DFT results

Formula  Space group  Theory  Unit cell volume (Z = 4) [Å³]
Re3S2Cl5  I-4, tetragonal  GGA-PBE  1408